Calculated properties

| Compound | Symmetry | Theory | Result |
|---|---|---|---|
| C40 tantalum digermanide | - | r²SCAN | unit cell volume (9 atoms) 144.2 Å³ |
| tetragonal AlGe2Yb2 | P4/mbm | r²SCAN | unit cell volume 209.6 Å³; number of formula units Z 2 |
| tetragonal Al2AsP | P-4m2 | GFN1-xTB (tight binding) | unit cell volume 85.80 Å³; number of formula units Z 1 |
| trigonal As3Ga8P4Sb | P3m1 | r²SCAN | unit cell volume 354.7 Å³; number of atoms in the cell 16 |
| rhombohedral NiPd | R-3m | GGA-PBE | unit cell volume (hexagonal axes, Z = 6) 160.2 Å³ |
| Pb2SnTi3O9 | Cmmm | LDA | unit cell volume (Z = 2) 353.0 Å³ |
| tetragonal Hf3Rh2Ta | P4/mmm | PET-MAD-S 1.6 (machine-learned potential) | unit cell volume 108.4 Å³; number of atoms in the cell 6; volume per atom 18.07 Å³ |
| orthorhombic CuLa2O5Sr | Pnnm | r²SCAN | unit cell volume 571.0 Å³; number of atoms in the cell 36 |
| monoclinic InMg3Zn | C2/m | PET-OMat-S (machine-learned potential) | unit cell volume 425.8 Å³; number of atoms in the cell 20 |
| orthorhombic CoRu5TaW | Immm | OFR2 | unit cell volume 220.3 Å³; number of atoms in the cell 16; volume per atom 13.77 Å³ |
| tetragonal magnesium hexafluorozirconate | P4_2/mcm | r²SCAN | unit cell volume (16 atoms) 177.8 Å³ |
| tetragonal AuCa3Pd2 | P4/mmm | HSE | unit cell volume (Z = 1) 137.3 Å³ |
| monoclinic Al3AsBP3 | Pm | r²SCAN | unit cell volume 150.2 Å³; number of formula units Z 1 |
| Ti3PtS4Te4 | P2/m | r2SCAN+rVV10 | unit cell volume (Z = 1) 288.9 Å³ |
| TiTaGeSi3 | C2 | GGA-PBEsol | unit cell volume 173.4 Å³; number of atoms in the cell 12 |
| trigonal SeTeZr | P-3m1 | HSE06+D3(BJ) | unit cell volume (Z = 2) 154.4 Å³; volume per atom 25.74 Å³ |